First-principles data

Crystal & Space group & Functional & ΔEf [eV per atom] \\
\hline
Hf6MnSe2 & P-62m & r2SCAN & -0.5 \\